First-principles data

- Sm2Ti2O5S2 in I4/mmm, No. 139, vacant titanium site, growth conditions giving the lowest defect formation energy: r2SCAN with HSE06 band edges E_form at the VBM (q = 0) 6.56 eV, E_form at the VBM (q = -3) 7.51 eV, E_form at the VBM (q = -4) 7.88 eV
- Zr2Mo2C3 in R-3m: PBEsol+DMFT largest persistent d-electron local moment in the paramagnet 0.062 μB, largest unscreened (instantaneous) d-shell local moment 1.737 μB, quasiparticle mass enhancement 1.045